Simulation summary

| Crystal | Space group | Functional | Result |
|---|---|---|---|
| barium iridium tin nitride Ba2Ir2Sn2N | C2/m | DFT (r2SCAN) | unit-cell volume 360.6 Å³; number of formula units Z 2; volume per atom 25.76 Å³ |
| lanthanum zinc silicide LaZn2Si2 | Imm2 | PET-MAD-S 1.6 (machine-learned potential) | unit-cell volume (10 atoms) 184.2 Å³ |
| PtIr2 | P-3m1 | DFT (r2SCAN) | unit-cell volume 43.92 Å³; number of atoms in the cell 3 |
| SrCr3Si | Pmmn | DFT (r2SCAN) | unit-cell volume 1315 Å³; number of atoms in the cell 70 |
| tin selenide SnSe2 | P21 | WC | unit-cell volume 370.6 Å³; number of atoms in the cell 12 |
| C10H6Cl2N2O4 | P-1 | HSE06+D3 | unit-cell volume (Z = 1) 288.7 Å³ |
| sodium oxide Na2O | Fm-3m | DFT-PBEsol | unit-cell volume 169.0 Å³; number of atoms in the cell 12 |
| Ge2O3 | R-3 | r2SCAN+rVV10 | unit-cell volume (hexagonal axes, Z = 6) 396.6 Å³ |
| lanthanum thorium nitride LaThN2 | R-3m | DFT (r2SCAN) | unit-cell volume (hexagonal axes) 215.0 Å³; number of atoms in the cell 12; volume per atom 17.92 Å³ |
| CdTl2SiSe4 | I-42m | r2SCAN+rVV10 | unit-cell volume 426.4 Å³; number of atoms in the cell 16; volume per atom 26.65 Å³ |
| lithium manganese bromide LiMn3Br8 | R-3m | r2SCAN+rVV10 | unit-cell volume (hexagonal axes) 922.3 Å³; number of atoms in the cell 36 |
| La3SbO7 | Cmcm | hybrid DFT (HSE06) | unit-cell volume 658.2 Å³; number of formula units Z 4; volume per atom 14.96 Å³ |